Compound & Space group & Functional & Contribution of {001} to the surface area of the equilibrium crystal shape (ECS) [%] \\
\hline
Hg3ZnTe4 (mercury zinc telluride) & I-42m, tetragonal & r2SCAN+rVV10 & 14 \\